At the MACE-MPA-0 (machine-learned potential) level, ZnSr2BN3 (P4/mmm) shows a c44 of 0.98 GPa and a polycrystalline Poisson's ratio ν (Hill average) of 0.435.
At the MACE-MPA-0 (machine-learned potential) level, HfTi3CN3 (I4mm) shows a c44 of 171.1 GPa, a polycrystalline Poisson's ratio ν (Hill average) of 0.227, a longitudinal sound velocity vl (polycrystalline) of 8.330 km s⁻¹, a speed of sound (shear waves, polycrystal) of 4.954 km s⁻¹ and a θD from elastic constants of 750.7 K.
According to r2SCAN meta-GGA, Fe8Co4GaGe3 (P-43m) has a c44 of 139.3 GPa, a largest atomic spin magnetic moment of 2.842 μB, a polycrystalline Poisson's ratio ν (Hill average) of 0.312, a longitudinal sound velocity vl (polycrystalline) of 5.708 km s⁻¹, a speed of sound (shear waves, polycrystal) of 2.984 km s⁻¹ and a θD from elastic constants of 439.1 K.
According to MACE-MPA-0 (machine-learned potential), AgCo3Mo2 (P-6m2) has a c44 of 42.17 GPa, a polycrystalline Poisson's ratio ν (Hill average) of 0.379, a longitudinal sound velocity vl (polycrystalline) of 4.980 km s⁻¹, a speed of sound (shear waves, polycrystal) of 2.201 km s⁻¹ and a θD from elastic constants of 309.8 K.
According to SevenNet-l3i5 (machine-learned potential), Cr2MoNbN2 (P4mm) has a c44 of 34.06 GPa, a polycrystalline Poisson's ratio ν (Hill average) of 0.354, a longitudinal sound velocity vl (polycrystalline) of 5.828 km s⁻¹, a speed of sound (shear waves, polycrystal) of 2.767 km s⁻¹ and a θD from elastic constants of 414.4 K.
At the vdW-DF2 level, CuSr2LiO4 (P4/mmm) shows a c44 of 41.09 GPa, a polycrystalline Poisson's ratio ν (Hill average) of 0.285, a longitudinal sound velocity vl (polycrystalline) of 5.693 km s⁻¹, a speed of sound (shear waves, polycrystal) of 3.120 km s⁻¹ and a θD from elastic constants of 428.2 K.
At the PET-OMat-S (machine-learned potential) level, Al5B2N7 (R3m) shows a c44 of 106.7 GPa, a polycrystalline Poisson's ratio ν (Hill average) of 0.296 and an empirical-model Hv of 15.36 GPa.
According to PET-OMat-S (machine-learned potential), Ru3V2 (I4/mmm) has a c44 of 78.86 GPa, a polycrystalline Poisson's ratio ν (Hill average) of 0.327, a longitudinal sound velocity vl (polycrystalline) of 6.011 km s⁻¹, a speed of sound (shear waves, polycrystal) of 3.046 km s⁻¹ and a θD from elastic constants of 423.3 K.
At the MACE-MPA-0 (machine-learned potential) level, SnPd5 (R32) shows a c44 of 30.35 GPa, a polycrystalline Poisson's ratio ν (Hill average) of 0.385, a longitudinal sound velocity vl (polycrystalline) of 4.211 km s⁻¹, a speed of sound (shear waves, polycrystal) of 1.824 km s⁻¹ and a θD from elastic constants of 242.4 K.
According to MACE-MPA-0 (machine-learned potential), Hf6NO (P-31c) has a c44 of 72.31 GPa and a polycrystalline Poisson's ratio ν (Hill average) of 0.311.
According to PET-OMAD-S (machine-learned potential), Ru2SrSi2 (I4/mmm) has a c44 of 64.58 GPa, a polycrystalline Poisson's ratio ν (Hill average) of 0.220, a longitudinal sound velocity vl (polycrystalline) of 5.260 km s⁻¹, a speed of sound (shear waves, polycrystal) of 3.152 km s⁻¹ and a θD from elastic constants of 398.9 K.
According to PET-OMat-S (machine-learned potential), PbSn4Te5 (R-3m) has a c44 of 35.70 GPa, a polycrystalline Poisson's ratio ν (Hill average) of 0.281, a longitudinal sound velocity vl (polycrystalline) of 3.187 km s⁻¹, a speed of sound (shear waves, polycrystal) of 1.760 km s⁻¹ and a θD from elastic constants of 181.4 K.
At the rVV10 level, SnFe2Ti (P4/mmm) shows a c44 of 109.0 GPa, a polycrystalline Poisson's ratio ν (Hill average) of 0.260, a longitudinal sound velocity vl (polycrystalline) of 6.189 km s⁻¹, a speed of sound (shear waves, polycrystal) of 3.527 km s⁻¹ and a θD from elastic constants of 483.6 K.
According to PET-OMAD-S (machine-learned potential), AgZnBaGe2 (I-4m2) has a c44 of 36.22 GPa, a polycrystalline Poisson's ratio ν (Hill average) of 0.275, a longitudinal sound velocity vl (polycrystalline) of 3.862 km s⁻¹, a speed of sound (shear waves, polycrystal) of 2.152 km s⁻¹ and a θD from elastic constants of 256.4 K.
At the EAM (force field) level, AlZr2Ag (P4/mmm) shows a c44 of 35.68 GPa, a polycrystalline Poisson's ratio ν (Hill average) of 0.401, a longitudinal sound velocity vl (polycrystalline) of 4.422 km s⁻¹, a speed of sound (shear waves, polycrystal) of 1.796 km s⁻¹ and a θD from elastic constants of 220.9 K.
At the PET-MAD-S 1.6 (machine-learned potential) level, ordered In0.25Ga0.75P0.75Sb0.25 (P3m1) shows a c44 of 31.48 GPa, a polycrystalline Poisson's ratio ν (Hill average) of 0.264, an empirical-model Hv of 5.586 GPa, a longitudinal sound velocity vl (polycrystalline) of 4.937 km s⁻¹, a speed of sound (shear waves, polycrystal) of 2.798 km s⁻¹ and a θD from elastic constants of 322.6 K.